DFT results

Compound & Symmetry & Theory & Result & measured \\
\hline
F6MnNi & R-3, no. 148 & r²SCAN+U & density ρ 4.12 g/cc; formation energy ΔEcp relative to the most competing phases -85 meV/atom & - \\
Ti2ReRu3Ge2 & Pn-3m & r²SCAN & density ρ 10.85 g/cc; formation energy ΔEcp relative to the most competing phases 85 meV/atom; E_coh 6.03 eV atom⁻¹; total density of states (TDOS) at EF 0.51 per eV per atom & - \\
GeLi & I41/a, no. 88 & r²SCAN & density ρ 3.87 g/cc; formation energy ΔEcp relative to the most competing phases -21 meV/atom; E_coh 3.03 eV atom⁻¹; total density of states (TDOS) at EF 0.06 per eV per atom & density 3.75 g/cm³ \\
KBH3 & R-3m & r²SCAN & density ρ 1.42 g/cc; formation energy ΔEcp relative to the most competing phases 6 meV/atom; E_coh 3.23 eV atom⁻¹ & - \\
F6GeLi2Sn & R3m, no. 160 & r²SCAN & density ρ 3.92 g/cc; E_coh 4.20 eV atom⁻¹ & - \\
CsHgPrSe3 & Cmcm, no. 63 & r²SCAN & density ρ 5.84 g/cc; formation energy ΔEcp relative to the most competing phases -21 meV/atom & density 6.153 g/cm³ (orthorhombic, 153 K, calculated from X-ray cell) \\
Fe2KNaSe4 & I-4, no. 82 & r²SCAN+rVV10 & density ρ 3.80 g/cc; formation energy ΔEcp relative to the most competing phases 69 meV/atom; E_coh 3.61 eV atom⁻¹ & - \\
Mo2Se3S & P3m1 & r²SCAN+D4 & density ρ 6.35 g/cc; formation energy ΔEcp relative to the most competing phases 6 meV/atom & - \\
NdPbSb3 & C2/m & r²SCAN+rVV10 & density ρ 7.89 g/cc; formation energy ΔEcp relative to the most competing phases 40 meV/atom; total density of states (TDOS) at EF 0.34 per eV per atom & - \\
cubic Laves phase Co2Lu & Fd-3m, no. 227 & GGA-PBE & density ρ 10.99 g/cc; formation energy ΔEcp relative to the most competing phases -33 meV/atom; E_coh 5.01 eV atom⁻¹; total density of states (TDOS) at EF 1.12 per eV per atom & - \\
K2Ir3Te6 & R-3 & r²SCAN+rVV10 & density ρ 7.22 g/cc; E_coh 4.13 eV atom⁻¹; total density of states (TDOS) at EF 0.73 per eV per atom & - \\
Mn2O6Os & C2, no. 5 & r²SCAN & density ρ 7.25 g/cc; E_coh 5.15 eV atom⁻¹ & - \\
dipotassium diselenide & P-62m, no. 189 & r²SCAN+rVV10 & density ρ 2.90 g/cc; formation energy ΔEcp relative to the most competing phases -19 meV/atom; E_coh 2.92 eV atom⁻¹ & - \\
maricite-type sodium iron phosphate & - & r²SCAN & density ρ 3.74 g/cc; formation energy ΔEcp relative to the most competing phases 10 meV/atom; E_coh 5.09 eV atom⁻¹ & density 3.66 g/cm³ (maricite, measured specific gravity, natural mineral) \\
RbKFe2O4 & I-4 & r²SCAN & density ρ 3.84 g/cc; formation energy ΔEcp relative to the most competing phases 4 meV/atom; E_coh 4.57 eV atom⁻¹ & - \\
CuNi4O5 & Cmcm, no. 63 & r²SCAN+rVV10 & density ρ 6.90 g/cc; formation energy ΔEcp relative to the most competing phases 15 meV/atom; E_coh 4.92 eV atom⁻¹ & - \\